First-principles data

According to r2SCAN+rVV10, R-Nb2O5 [C2/m] has a conventional cell volume (Z = 2) of 195.0 Å³.

According to HSE06+D3, Al4SeS3Cl4 [P1, No. 1] has a cell volume V (12 atoms) of 311.5 Å³.

At the DFT-r2SCAN level, Ru3Ge [Fm-3m, No. 225] shows a volume of the unit cell of 225.0 Å³, a number of atoms in the cell of 16 and a volume per atom of 14.06 Å³.

At the PET-MAD-S 1.6+D3(BJ) (machine-learned potential) level, Cd2Zn4S3Se3 [P3m1] shows a unit cell volume (Z = 1) of 271.0 Å³.

At the PET-OMAD-S (machine-learned potential) level, Zr3AlS [Cmcm, No. 63] (remark: doubtful: it relaxed to a cell whose proportions differ from the given one's by over 8%) shows a volume of the conventional unit cell of 391.8 Å³ and a number of atoms in the cell of 20.

According to DFT-PBEsol, Al5PAs4 [Imm2, No. 44] has a cell volume V (20 atoms) of 448.1 Å³.

At the DFT-r2SCAN level, LuPtGe [P-62m, No. 189] shows a unit cell volume of 163.0 Å³ and a number of formula units Z of 3.

According to DFT-r2SCAN, NaNdS2 [R-3m, No. 166] has a unit cell volume (hexagonal axes) of 293.5 Å³ and a number of formula units Z of 3.

According to DFT-HSE06, MgZn5Se4Te2 [P31m] has a unit cell volume of 307.5 Å³ and a number of atoms in the cell of 12.

At the DFT (LDA) level, W3MoS8 [P-6m2, No. 187] shows a unit-cell volume of 205.9 Å³ and a number of formula units Z of 1.

According to MACE-MPA-0 (machine-learned potential), RuNiSi4 [P4/mmm] (remark: doubtful: it relaxed to a cell whose proportions differ from the given one's by over 8%) has a cell volume of 86.15 Å³ and a number of atoms in the cell of 6.

At the DFT-r2SCAN level, Hf2CSi [Pmc21, No. 26] shows a unit cell volume (8 atoms) of 113.1 Å³.

According to PET-OMAD-S (machine-learned potential), HfZr2Zn3 [I4/mmm, No. 139] has a cell volume of 424.2 Å³, a number of atoms in the cell of 24 and a volume per atom of 17.68 Å³.

According to PBEsol+U, CaY2CrO6 [R-3, No. 148] has a volume of the conventional unit cell (hexagonal axes, 30 atoms) of 377.3 Å³ and a volume per atom of 12.58 Å³.

According to DFT-r2SCAN, Li2MgZnH6 [R3, No. 146] has a unit-cell volume (hexagonal axes, 30 atoms) of 265.6 Å³ and a volume per atom of 8.853 Å³.

At the DFT-PBEsol level, NaBaCeSbO6 [F-43m, No. 216] shows a unit cell volume of 590.6 Å³ and a number of atoms in the cell of 40.

According to r2SCAN+rVV10, MgHgCd2S4 [I-42m, No. 121] has a unit-cell volume of 391.7 Å³ and a number of formula units Z of 2.

At the DFT-r2SCAN level, La2Ni4ZnSi3 [P-4m2, No. 115] shows a conventional cell volume of 162.8 Å³, a number of formula units Z of 1 and a volume per atom of 16.28 Å³.

According to PET-OMAD-S (machine-learned potential), MgZnInAl2 [I4mm] has a conventional cell volume of 199.1 Å³ and a number of formula units Z of 2.

At the DFT-PBEsol level, Hf3ZrFe4 [P4/mmm, No. 123] shows a volume of the unit cell (8 atoms) of 119.2 Å³.

At the SevenNet-0+D3(BJ) (machine-learned potential) level, SnHf2SiO8 [Cmm2, No. 35] shows a cell volume of 270.4 Å³ and a number of formula units Z of 2.

According to r2SCAN+D4, GaAlI2Cl2 [C2] has a cell volume V (12 atoms) of 407.4 Å³ and a volume per atom of 33.95 Å³.

At the DFT (LDA) level, Pb2HfTaO6 [P4/mmm, No. 123] shows a unit cell volume of 132.8 Å³ and a number of formula units Z of 1.

According to DFT-PBE, orthorhombic inverse perovskite Sr3SiO has a conventional cell volume (Z = 4) of 521.0 Å³.